Computed values

At the DFT-r2SCAN level, Co2O3H3Br in R-3m, no. 166 (remark: the magnetic order is undecided) shows a total spin moment of 3.00 μB per formula unit.